Calculated properties

We ran r2SCAN meta-GGA on orthorhombic Ag1 Ga1 La2 S5 (space group Cmc21) and found that its 1D u_rms(Ag) at 0 K is 0.053 Å, its 1D u_rms(La) at 0 K is 0.038 Å, its 1D u_rms(Ga) at 0 K is 0.044 Å and its 1D u_rms(S) at 0 K is 0.053 Å.